Simulation summary

- Sc3CuGa2 (No. 164): r²SCAN intensity reflection coefficient at 450 nm 48 %, intensity reflection coefficient at 550 nm 50 %, intensity reflection coefficient at 633 nm 52 %, intensity reflection coefficient at 650 nm 52 %